r2SCAN predicts that Y$_{5}$Ir$_{3}$ (space group P4/ncc, No. 130) has a bulk modulus B of 89 GPa.
PET-OMat-S (machine-learned potential) gives UNi$_{2}$Si$_{2}$ (space group P4/nmm, No. 129) a bulk modulus B of 147 GPa.